TlHP2O6 (P-1); r2SCAN; distance to the convex hull: 0.0 meV/atom; cohesive energy: 4.76 eV/atom; density: 4.00 g cm⁻³; heat of formation with spin-orbit effects included: -1.919 eV/atom
Ba$_{3}$MnMo$_{2}$O$_{9}$ (C2); r²SCAN+U; distance to the convex hull: 11 meV/atom; density: 6.43 g cm⁻³